Formula  Symmetry  Case  Functional  Remark  Result
Heusler FeCo2Ge  Fm-3m  -  GGA-PBEsol  -  avg. Fermi velocity v$_F$ 2.188 10⁵ m/s; DOS spin polarization near E$_F$ -66.50 %; largest single-site spin moment (m$_{max}$) 2.804 Bohr magnetons
BaLa  P$\bar{3}$m1  in the unit cell of BaSr  GGA-PBEsol  doubtful  avg. Fermi velocity v$_F$ 1.747 10⁵ m/s
CaZrPd$_2$  P4/mmm  -  HSEsol  doubtful  avg. Fermi velocity v$_F$ 5.475 10⁵ m/s
Ca$_3$Sn  Pm$\bar{3}$m  -  GGA-PBEsol  doubtful  avg. Fermi velocity v$_F$ 1.908 10⁵ m/s
Hf$_2$RhNi  P4/mmm  -  DFT-LDA  doubtful  avg. Fermi velocity v$_F$ 4.013 10⁵ m/s
In2PSb  P-4m2  at 1.5 GPa  GGA-PBEsol  -  avg. Fermi velocity v$_F$ 9.960 10⁵ m/s
AuBi  P6$_3$/mmc  -  r²SCAN  doubtful  avg. Fermi velocity v$_F$ 9.945 10⁵ m/s
Cd$_2$Zn  C2/m  -  HSE  doubtful  avg. Fermi velocity v$_F$ 14.81 10⁵ m/s